With r2SCAN, we obtain for AcRuOsSi2 in I-4m2 an interband ε2 (3 eV) of 10 and an interband ε2 (5 eV) of 11.
Calculations on HfGa3 in Pm-3m with r2SCAN yield an interband ε2 (3 eV) of 16 and an interband ε2 (5 eV) of 13.
With r2SCAN, we obtain for intermetallic Ca$_{5}$Mg in #65 an interband ε2 (0.5 eV) of 71, an interband ε2 (0.75 eV) of 26, an interband ε2 (1 eV) of 18, an interband ε2 (1.25 eV) of 13, an interband ε2 (1.5 eV) of 9.7 and an interband ε2 (2 eV) of 4.2.
With r2SCAN, we obtain for intermetallic LaMg$_{4}$Rh in #51 an interband ε2 (3 eV) of 8.8 and an interband ε2 (5 eV) of 4.5.
Calculations on ScZrAg6 in C2/m with r2SCAN yield an interband ε2 (0.5 eV) of 82, an interband ε2 (0.75 eV) of 52, an interband ε2 (1 eV) of 30, an interband ε2 (1.25 eV) of 18, an interband ε2 (1.5 eV) of 15 and an interband ε2 (2 eV) of 11.
With r2SCAN, we obtain for intermetallic Ca$_{2}$Au$_{2}$In in #127 an interband ε2 (3 eV) of 5.3 and an interband ε2 (5 eV) of 4.4.
Calculations on intermetallic ZrAuIn$_{2}$ in #123 with r2SCAN yield an interband ε2 (0.5 eV) of 23, an interband ε2 (0.75 eV) of 22, an interband ε2 (1 eV) of 21, an interband ε2 (1.25 eV) of 19, an interband ε2 (1.5 eV) of 17 and an interband ε2 (2 eV) of 24.
Calculations on Cu7Ag3 in P4/mmm with r2SCAN yield an interband ε2 (3 eV) of 4.9 and an interband ε2 (5 eV) of 5.0.
With r2SCAN, we obtain for intermetallic MgZr$_{2}$Rh$_{2}$ in #127 an interband ε2 (0.5 eV) of 81, an interband ε2 (0.75 eV) of 40, an interband ε2 (1 eV) of 32, an interband ε2 (1.25 eV) of 24, an interband ε2 (1.5 eV) of 17 and an interband ε2 (2 eV) of 17.
Calculations on intermetallic SrMg$_{2}$IrGa in #123 with r2SCAN yield an interband ε2 (3 eV) of 16 and an interband ε2 (5 eV) of 5.6.
Calculations on intermetallic Ca$_{3}$Mg$_{2}$Sn$_{4}$ in #12 with r2SCAN yield an interband ε2 (3 eV) of 19 and an interband ε2 (5 eV) of 5.2.
With r2SCAN, we obtain for the calcium rhodium iridium arsenide CaRhIrAs$_{2}$ in #119 an interband ε2 (0.5 eV) of 54, an interband ε2 (0.75 eV) of 36, an interband ε2 (1 eV) of 20, an interband ε2 (1.25 eV) of 14, an interband ε2 (1.5 eV) of 14 and an interband ε2 (2 eV) of 14.